Simulation summary

* VCrB4 (Immm): DFT (r2SCAN) magnitude of e²qQ/h at the Cr site 8.38 MHz, maximum chromium nuclear quadrupole resonance (NQR) frequency 4.29 MHz, principal EFG component Vzz at the B site 0.54 ×10²¹ V/m², asymmetry parameter of the electric field gradient at B 0.05, magnitude of e²qQ/h at the B site 0.533 MHz, maximum boron nuclear quadrupole resonance (NQR) frequency 0.267 MHz